Simulation summary

formula; space group; theory; unit-cell volume [Å³]; number of formula units Z; volume per atom [Å³]
V2SSe2Te; P3m1; rVV10; 130.6; 1; 21.76
MoCs2OF5; I4mm; r²SCAN+D3(BJ)-ATM; 372.5; 2; 20.70